Formula  Space group  Case  Functional  Remark  Result
tetragonal Ca1 O8 Ti1 V2  I-4m2, tetragonal  on the lattice of CaZrV2O8  PET-MAD-S 1.6 (machine-learned potential)  -  lowest zone-centre optic mode frequency (negative when imaginary) -133.6 cm⁻¹
Rb2Cu2TiS4  P42/mcm  Co on Cu's site  r2SCAN with HSE06 band edges  further charges may be stable  PL band width W(300 K) for electron capture by the +1 state 0.28 eV
monoclinic O6 Ra2 Sr1 U1  P2<sub>1</sub>/c, monoclinic  -  r²SCAN  -  electric field gradient (EFG) V<sub>zz</sub> at radium nuclei -15.2 ×10²¹ V/m²; EFG asymmetry parameter η at the Ra site 0.08; electric field gradient (EFG) V<sub>zz</sub> at strontium nuclei -1.44 ×10²¹ V/m²; EFG asymmetry parameter η at the Sr site 0.83; absolute value of eQV_zz/h at the strontium nucleus 10.6 MHz; Sr NQR frequency ν<sub>NQR</sub> (highest line) 1.67 MHz
monoclinic Np1 Rb3 Se6 U2  C2/m, monoclinic  -  r2SCAN+rVV10  -  Np 5f orbital occupancy per atom 4.2; occupied Np 5f band center relative to the valence band maximum -1.07 eV; Se 4p orbital occupancy per atom 4.7; occupied Se 4p band center relative to the valence band maximum -3.35 eV
tetragonal Cu1 In2 P1 S2  I-4m2, tetragonal  -  r2SCAN shifted to the HSE06 gap  -  refractive index for 589 nm light polarised normal to the c axis 2.98; index of refraction along c at a wavelength of 589 nm 3.03
monoclinic As1 C1 F5 N2 O1 S2  P2<sub>1</sub>/c, monoclinic  -  SevenNet-0+D3(BJ) (machine-learned potential)  -  enthalpy of formation -1.11 eV/atom
rhombohedral Sb3 Sc1 Te6  R-3m, rhombohedral  H at an interstitial site (H<sub>i</sub>)  HSE06  -  (+/-) level relative to the valence band maximum 0.74 eV; (+/-) level's depth below the conduction band minimum 0.28 eV
monoclinic arsenic triselenide (010)/ferroelectric orthorhombic hafnium oxide (110) interface  -  -  r2SCAN+rVV10 with HSE06 band edges  -  E<sub>v</sub>(As<sub>2</sub>Se<sub>3</sub>) - E<sub>v</sub>(HfO<sub>2</sub>) 1.20 eV; E<sub>c</sub>(As<sub>2</sub>Se<sub>3</sub>) - E<sub>c</sub>(HfO<sub>2</sub>) -2.87 eV
a-Te<sub>70</sub>Ge<sub>15</sub>In<sub>15</sub>  -  -  r2SCAN+rVV10  a learned potential made the glass  ε<sub>∞</sub> 15.7; static permittivity ε<sub>s</sub> 31.9
monoclinic Se12 Ti3 Zr1  Cm, monoclinic  +1% uniaxial strain along [100], other dimensions held  GFN1-xTB (tight binding)  doubtful  density of states within about 0.4 eV of the Fermi energy 0.611 states/eV per atom; strain energy per atom 1.426 meV per atom; applied uniaxial stress (σ > 0 for tension) 2.196 GPa
cubic In1 Ir1 Ru1 Zr1  F-43m, cubic  -  r²SCAN  -  DOS at the Fermi level 0.072 per eV per atom
Co2GaGe  P4/mmm  -  r²SCAN  -  Curie transition temperature 336 K; mean-field critical temperature 435 K; paramagnetic Curie–Weiss temperature 435 K; energy width of the spin-wave spectrum 607 meV
tetragonal Br2 H1 K1  I4/mcm, tetragonal  Br-site Cl (Cl<sub>Br</sub>), 1 in 16  optB86b-vdW  doubtful: it includes the strain energy of another functional's geometry  substitutional energy -0.31 eV
h-boron nitride  -  vacancy–Mg defect pair (V<sub>B</sub>–Mg<sub>B</sub>)  HSE06  Mg_B–v_B(0) can rearrange into a lower defect; Mg_B–v_B(0) has rearranged away from the named sites; Mg_B–v_B can rearrange into a lower defect; v_B can rearrange into a lower defect  binding energy for Mg<sub>B</sub>[0] + V<sub>B</sub>[0] → (Mg<sub>B</sub>–V<sub>B</sub>)[0] (positive = bound) 3.37 eV
C14 ScOs<sub>2</sub>  -  -  r²SCAN  -  Bader partial charge averaged over Sc sites 1.64 e; Bader partial charge averaged over Os sites -0.82 e
tetragonal Bi1 In1 Pd2 Ti2  I-42d, tetragonal  -  HSE06  -  calculated band gap E<sub>g</sub> 0.65 eV